Simulation summary

* amorphous Hf68Zr17Al10Si5 oxynitride with 50% N: r2SCAN+rVV10 (remark: a learned potential made the glass) harmonic heat capacity (100 K) 0.119 J/(g K), harmonic heat capacity (150 K) 0.176 J/(g K), harmonic heat capacity (200 K) 0.223 J/(g K), harmonic heat capacity (250 K) 0.259 J/(g K), harmonic heat capacity (300 K) 0.286 J/(g K), harmonic heat capacity (400 K) 0.321 J/(g K)
* a-Co<sub>70</sub>Hf<sub>18</sub>Al<sub>12</sub>: r2SCAN (remark: a learned potential made the glass) harmonic heat capacity (500 K) 0.316 J/(g K), harmonic heat capacity (600 K) 0.319 J/(g K)
* non-crystalline Te<sub>40</sub>Sb<sub>33</sub>Ge<sub>27</sub>: r2SCAN+rVV10 (remark: a learned potential made the glass) harmonic heat capacity (500 K) 0.223 J/(g K), harmonic heat capacity (600 K) 0.223 J/(g K)
* amorphous Ni63Ti21P16: r2SCAN (remark: a learned potential made the glass) harmonic heat capacity (100 K) 0.249 J/(g K), harmonic heat capacity (150 K) 0.340 J/(g K), harmonic heat capacity (200 K) 0.390 J/(g K), harmonic heat capacity (250 K) 0.418 J/(g K), harmonic heat capacity (300 K) 0.435 J/(g K), harmonic heat capacity (400 K) 0.454 J/(g K)
* amorphous Si54Mg29La11K6 oxide: r2SCAN+rVV10 (remark: a learned potential made the glass) harmonic heat capacity (100 K) 0.254 J/(g K), harmonic heat capacity (150 K) 0.388 J/(g K), harmonic heat capacity (200 K) 0.496 J/(g K), harmonic heat capacity (250 K) 0.581 J/(g K), harmonic heat capacity (300 K) 0.650 J/(g K), harmonic heat capacity (400 K) 0.749 J/(g K)
* non-crystalline SnO<sub>2</sub>-ZnO-WO<sub>3</sub> (molar ratio 48:34:18): r2SCAN+rVV10 (remark: a learned potential made the glass) harmonic heat capacity (500 K) 0.445 J/(g K), harmonic heat capacity (600 K) 0.460 J/(g K)
* non-crystalline N<sub>20</sub>Zr<sub>80</sub>: r2SCAN (remark: a learned potential made the glass) harmonic heat capacity (500 K) 0.316 J/(g K), harmonic heat capacity (600 K) 0.320 J/(g K)
* amorphous Fe73B18Ni9: r2SCAN (remark: a learned potential made the glass) harmonic heat capacity (100 K) 0.231 J/(g K), harmonic heat capacity (150 K) 0.330 J/(g K), harmonic heat capacity (200 K) 0.390 J/(g K), harmonic heat capacity (250 K) 0.426 J/(g K), harmonic heat capacity (300 K) 0.450 J/(g K), harmonic heat capacity (400 K) 0.477 J/(g K)
* non-crystalline Te<sub>45</sub>Sb<sub>25</sub>S<sub>25</sub>As<sub>5</sub>: r2SCAN+rVV10 (remark: a learned potential made the glass) harmonic heat capacity (500 K) 0.246 J/(g K), harmonic heat capacity (600 K) 0.247 J/(g K)
* a-Ti<sub>60</sub>Zr<sub>40</sub>: r2SCAN (remark: a learned potential made the glass; some cells are partly ordered) harmonic heat capacity (100 K) 0.246 J/(g K), harmonic heat capacity (150 K) 0.308 J/(g K), harmonic heat capacity (200 K) 0.337 J/(g K), harmonic heat capacity (250 K) 0.352 J/(g K), harmonic heat capacity (300 K) 0.361 J/(g K), harmonic heat capacity (400 K) 0.370 J/(g K)
* non-crystalline Te<sub>65</sub>Si<sub>35</sub>: r2SCAN+rVV10 (remark: a learned potential made the glass) harmonic heat capacity (100 K) 0.174 J/(g K), harmonic heat capacity (150 K) 0.207 J/(g K), harmonic heat capacity (200 K) 0.227 J/(g K), harmonic heat capacity (250 K) 0.240 J/(g K), harmonic heat capacity (300 K) 0.247 J/(g K), harmonic heat capacity (400 K) 0.256 J/(g K)
* amorphous Si15Sb9Te76: r2SCAN+rVV10 (remark: a learned potential made the glass) harmonic heat capacity (500 K) 0.219 J/(g K), harmonic heat capacity (600 K) 0.220 J/(g K)
* non-crystalline Si<sub>0.86</sub>Ca<sub>0.08</sub>B<sub>0.06</sub>O<sub>1.05</sub>N<sub>0.56</sub>: r2SCAN+rVV10 (remark: a learned potential made the glass) harmonic heat capacity (500 K) 0.963 J/(g K), harmonic heat capacity (600 K) 1.03 J/(g K)
* amorphous Ge40Te36Se24: r2SCAN+rVV10 (remark: a learned potential made the glass) harmonic heat capacity (500 K) 0.262 J/(g K), harmonic heat capacity (600 K) 0.263 J/(g K)
* a-Fe<sub>75</sub>B<sub>15</sub>W<sub>10</sub>: r2SCAN (remark: a learned potential made the glass) harmonic heat capacity (100 K) 0.193 J/(g K), harmonic heat capacity (150 K) 0.267 J/(g K), harmonic heat capacity (200 K) 0.309 J/(g K), harmonic heat capacity (250 K) 0.335 J/(g K), harmonic heat capacity (300 K) 0.352 J/(g K), harmonic heat capacity (400 K) 0.370 J/(g K)
* a-Fe<sub>67</sub>Hf<sub>13</sub>B<sub>10</sub>Co<sub>10</sub>: r2SCAN (remark: a learned potential made the glass) harmonic heat capacity (500 K) 0.354 J/(g K), harmonic heat capacity (600 K) 0.358 J/(g K)
* non-crystalline S<sub>58</sub>Si<sub>42</sub>: r2SCAN+rVV10 (remark: a learned potential made the glass) harmonic heat capacity (100 K) 0.326 J/(g K), harmonic heat capacity (150 K) 0.456 J/(g K), harmonic heat capacity (200 K) 0.553 J/(g K), harmonic heat capacity (250 K) 0.621 J/(g K), harmonic heat capacity (300 K) 0.669 J/(g K), harmonic heat capacity (400 K) 0.726 J/(g K)
* non-crystalline S<sub>79</sub>As<sub>21</sub>: r2SCAN+rVV10 (remark: a learned potential made the glass) harmonic heat capacity (100 K) 0.327 J/(g K), harmonic heat capacity (150 K) 0.419 J/(g K), harmonic heat capacity (200 K) 0.478 J/(g K), harmonic heat capacity (250 K) 0.515 J/(g K), harmonic heat capacity (300 K) 0.539 J/(g K), harmonic heat capacity (400 K) 0.566 J/(g K)
* non-crystalline Al<sub>0.5</sub>Si<sub>0.5</sub>O<sub>1.5</sub>N<sub>0.17</sub>: r2SCAN+rVV10 (remark: a learned potential made the glass) harmonic heat capacity (100 K) 0.236 J/(g K), harmonic heat capacity (150 K) 0.399 J/(g K), harmonic heat capacity (200 K) 0.540 J/(g K), harmonic heat capacity (250 K) 0.658 J/(g K), harmonic heat capacity (300 K) 0.755 J/(g K), harmonic heat capacity (400 K) 0.897 J/(g K)
* non-crystalline SiO<sub>0.33</sub>N<sub>1.11</sub>: r2SCAN+rVV10 (remark: a learned potential made the glass) harmonic heat capacity (500 K) 0.957 J/(g K), harmonic heat capacity (600 K) 1.03 J/(g K)
* non-crystalline As<sub>40</sub>Se<sub>10</sub>Te<sub>50</sub>: r2SCAN+rVV10 (remark: a learned potential made the glass) harmonic heat capacity (100 K) 0.190 J/(g K), harmonic heat capacity (150 K) 0.216 J/(g K), harmonic heat capacity (200 K) 0.228 J/(g K), harmonic heat capacity (250 K) 0.234 J/(g K), harmonic heat capacity (300 K) 0.237 J/(g K), harmonic heat capacity (400 K) 0.241 J/(g K)
* a-Ta<sub>39</sub>Ti<sub>29</sub>B<sub>24</sub>Nb<sub>8</sub>: r2SCAN (remark: a learned potential made the glass) harmonic heat capacity (100 K) 0.134 J/(g K), harmonic heat capacity (150 K) 0.175 J/(g K), harmonic heat capacity (200 K) 0.201 J/(g K), harmonic heat capacity (250 K) 0.217 J/(g K), harmonic heat capacity (300 K) 0.228 J/(g K), harmonic heat capacity (400 K) 0.242 J/(g K)
* a-Co<sub>63</sub>B<sub>19</sub>Fe<sub>13</sub>Cr<sub>5</sub>: r2SCAN (remark: a learned potential made the glass) harmonic heat capacity (100 K) 0.228 J/(g K), harmonic heat capacity (150 K) 0.323 J/(g K), harmonic heat capacity (200 K) 0.380 J/(g K), harmonic heat capacity (250 K) 0.416 J/(g K), harmonic heat capacity (300 K) 0.439 J/(g K), harmonic heat capacity (400 K) 0.466 J/(g K)
* non-crystalline SiO<sub>2</sub>-SrO-Al<sub>2</sub>O<sub>3</sub> (molar ratio 67.4:22.1:10.5): r2SCAN+rVV10 (remark: a learned potential made the glass) harmonic heat capacity (500 K) 0.815 J/(g K), harmonic heat capacity (600 K) 0.862 J/(g K)
* amorphous Si65Na30B5 oxide: r2SCAN+rVV10 (remark: a learned potential made the glass) harmonic heat capacity (100 K) 0.326 J/(g K), harmonic heat capacity (150 K) 0.485 J/(g K), harmonic heat capacity (200 K) 0.611 J/(g K), harmonic heat capacity (250 K) 0.714 J/(g K), harmonic heat capacity (300 K) 0.799 J/(g K), harmonic heat capacity (400 K) 0.927 J/(g K)
* non-crystalline Lu<sub>40</sub>O<sub>60</sub>: r2SCAN+rVV10 (remark: a learned potential made the glass) harmonic heat capacity (500 K) 0.289 J/(g K), harmonic heat capacity (600 K) 0.296 J/(g K)
* non-crystalline Si<sub>0.93</sub>Ca<sub>0.07</sub>O<sub>0.75</sub>N<sub>0.78</sub>: r2SCAN+rVV10 (remark: a learned potential made the glass) harmonic heat capacity (500 K) 0.950 J/(g K), harmonic heat capacity (600 K) 1.02 J/(g K)
* non-crystalline SnO<sub>2</sub>-In<sub>2</sub>O<sub>3</sub>-Ga<sub>2</sub>O<sub>3</sub> (16.2 mol% In<sub>2</sub>O<sub>3</sub> and 8.8 mol% Ga<sub>2</sub>O<sub>3</sub>, balance SnO<sub>2</sub>): r2SCAN+rVV10 (remark: a learned potential made the glass) harmonic heat capacity (100 K) 0.160 J/(g K), harmonic heat capacity (150 K) 0.239 J/(g K), harmonic heat capacity (200 K) 0.300 J/(g K), harmonic heat capacity (250 K) 0.346 J/(g K), harmonic heat capacity (300 K) 0.380 J/(g K), harmonic heat capacity (400 K) 0.423 J/(g K)
* non-crystalline SiO<sub>0.76</sub>N<sub>0.83</sub>: r2SCAN+rVV10 (remark: a learned potential made the glass) harmonic heat capacity (100 K) 0.195 J/(g K), harmonic heat capacity (150 K) 0.347 J/(g K), harmonic heat capacity (200 K) 0.483 J/(g K), harmonic heat capacity (250 K) 0.602 J/(g K), harmonic heat capacity (300 K) 0.704 J/(g K), harmonic heat capacity (400 K) 0.858 J/(g K)
* non-crystalline Al<sub>2</sub>O<sub>3</sub>-ZrO<sub>2</sub>-Ta<sub>2</sub>O<sub>5</sub> (molar ratio 72.6:23:4.4): r2SCAN+rVV10 (remark: a learned potential made the glass) harmonic heat capacity (100 K) 0.189 J/(g K), harmonic heat capacity (150 K) 0.329 J/(g K), harmonic heat capacity (200 K) 0.451 J/(g K), harmonic heat capacity (250 K) 0.550 J/(g K), harmonic heat capacity (300 K) 0.628 J/(g K), harmonic heat capacity (400 K) 0.734 J/(g K)
* non-crystalline Se<sub>53</sub>Sb<sub>34</sub>As<sub>13</sub>: r2SCAN+rVV10 (remark: a learned potential made the glass) harmonic heat capacity (100 K) 0.203 J/(g K), harmonic heat capacity (150 K) 0.234 J/(g K), harmonic heat capacity (200 K) 0.247 J/(g K), harmonic heat capacity (250 K) 0.254 J/(g K), harmonic heat capacity (300 K) 0.258 J/(g K), harmonic heat capacity (400 K) 0.263 J/(g K)